Simulation summary

Q: What does DFT (LDA) give for C2MoV (#194)?
A: The volume of the conventional unit cell (8 atoms) is 75.72 Å³ and the volume per atom is 9.465 Å³.

Q: What does r2SCAN+rVV10 give for Cd4S3Br2 (I-4m2)?
A: The conventional cell volume is 496.3 Å³, the number of atoms in the cell is 18 and the volume per atom is 27.57 Å³.

Q: What does DFT-PBEsol give for AgPdTi2 (#225)?
A: The cell volume V is 256.1 Å³ and the number of formula units Z is 4.

Task: estimate the DFT-r2SCAN result for Au3Cu3Sn2 (#47).
Answer: unit cell volume 132.7 Å³ and number of formula units Z 1

Task: estimate the DFT-r2SCAN result for YCl3 (P63/m).
Answer: volume of the conventional unit cell 194.2 Å³ and number of atoms in the cell 8

Task: estimate the vdW-DF3-opt2 result for BaIn2La2Se7 (#55).
Answer: cell volume (24 atoms) 655.9 Å³ and volume per atom 27.33 Å³

Task: estimate the rev-vdW-DF2 result for AgGaCl4 (silver tetrachlorogallate) (#2).
Answer: conventional cell volume 319.9 Å³ and number of atoms in the cell 12

Q: What does DFT-r2SCAN give for CaNd2Pd2 (#148)?
A: The volume of the conventional unit cell (hexagonal axes) is 1181 Å³ and the number of atoms in the cell is 45.

Task: estimate the DFT-HSE06 result for RbPSe6 (Pca21).
Answer: volume of the unit cell (Z = 4) 1017 Å³

Task: estimate the GFN1-xTB (tight binding) result for NbSe8W3 (#25).
Answer: unit cell volume 221.7 Å³ and number of formula units Z 1

Q: What does SevenNet-0 (machine-learned potential) give for Mn3Ga (P63/mmc)?
A: The volume of the unit cell (Z = 2) is 95.68 Å³ and the volume per atom is 11.96 Å³.

Q: What does DFT-r2SCAN give for S4Zr3 (#214)?
A: The conventional cell volume is 1104 Å³ and the number of atoms in the cell is 56.